Computed values

Y$_{12}$SnSi$_4$S$_{28}$ (space group P1)
functional: r2SCAN
elastic stiffness constant C$_{11}$: 114 GPa
elastic stiffness constant C$_{12}$: 53.9 GPa
elastic stiffness constant C$_{13}$: 43.8 GPa
elastic stiffness constant C$_{22}$: 86.9 GPa
elastic stiffness constant C$_{23}$: 54.8 GPa
elastic stiffness constant C$_{33}$: 114 GPa

HfNiPd (space group I4mm)
functional: r2SCAN
elastic stiffness constant C$_{11}$: 191 GPa
elastic stiffness constant C$_{12}$: 182 GPa
elastic stiffness constant C$_{13}$: 131 GPa
elastic stiffness constant C$_{33}$: 264 GPa
elastic stiffness constant C$_{44}$: 58.8 GPa
elastic stiffness constant C$_{66}$: 99.4 GPa

LaRuPO (space group P4/nmm)
functional: r2SCAN
elastic stiffness constant C$_{11}$: 229 GPa
elastic stiffness constant C$_{12}$: 96.6 GPa
elastic stiffness constant C$_{13}$: 74.2 GPa
elastic stiffness constant C$_{33}$: 131 GPa
elastic stiffness constant C$_{44}$: 35.3 GPa
elastic stiffness constant C$_{66}$: 110 GPa

Mg$_{10}$FeO$_{11}$ (space group P$\bar{1}$)
functional: r2SCAN+U
elastic stiffness constant C$_{11}$: 342 GPa
elastic stiffness constant C$_{12}$: 77.2 GPa
elastic stiffness constant C$_{13}$: 80.6 GPa
elastic stiffness constant C$_{22}$: 324 GPa
elastic stiffness constant C$_{23}$: 95.9 GPa
elastic stiffness constant C$_{33}$: 337 GPa

Y$_4$Ga$_2$Ge$_5$ (space group P2/m)
functional: r2SCAN
elastic stiffness constant C$_{46}$: -0.4 GPa

RbHg$_2$ (space group Imma)
functional: r2SCAN
elastic stiffness constant C$_{44}$: 7.4 GPa
elastic stiffness constant C$_{55}$: 7.6 GPa
elastic stiffness constant C$_{66}$: 6.9 GPa

C14H26AuF6N10Ni2O4P (space group P-1)
functional: r2SCAN+rVV10
elastic stiffness constant C$_{11}$: 26.0 GPa
elastic stiffness constant C$_{12}$: 14.4 GPa
elastic stiffness constant C$_{13}$: 13.3 GPa
elastic stiffness constant C$_{22}$: 23.9 GPa
elastic stiffness constant C$_{23}$: 13.5 GPa
elastic stiffness constant C$_{33}$: 26.6 GPa

Cu$_2$InBS$_4$ (space group I$\bar{4}$)
functional: r2SCAN
elastic stiffness constant C$_{16}$: -2.4 GPa

SrW2O6 (space group C2/m)
functional: r2SCAN+U
elastic stiffness constant C$_{44}$: 35.9 GPa
elastic stiffness constant C$_{55}$: 39.7 GPa
elastic stiffness constant C$_{66}$: 56.4 GPa
elastic stiffness constant C$_{15}$: -16.8 GPa
elastic stiffness constant C$_{25}$: 10.1 GPa
elastic stiffness constant C$_{35}$: 0.6 GPa

CaCo (space group R$\bar{3}$m)
functional: r2SCAN+rVV10
elastic stiffness constant C$_{11}$: 90.9 GPa
elastic stiffness constant C$_{12}$: 39.4 GPa
elastic stiffness constant C$_{13}$: 7.2 GPa
elastic stiffness constant C$_{33}$: 57.1 GPa
elastic stiffness constant C$_{44}$: 7.4 GPa
elastic stiffness constant C$_{14}$: 2.9 GPa

BaPd$_2$Ga$_5$ (space group Immm)
functional: r2SCAN
elastic stiffness constant C$_{44}$: 34.0 GPa
elastic stiffness constant C$_{55}$: 31.2 GPa
elastic stiffness constant C$_{66}$: 48.2 GPa

ZrPt8 (space group I4/mmm)
functional: r2SCAN
elastic stiffness constant C$_{11}$: 377 GPa
elastic stiffness constant C$_{12}$: 171 GPa
elastic stiffness constant C$_{13}$: 215 GPa
elastic stiffness constant C$_{33}$: 335 GPa
elastic stiffness constant C$_{44}$: 107 GPa
elastic stiffness constant C$_{66}$: 62.7 GPa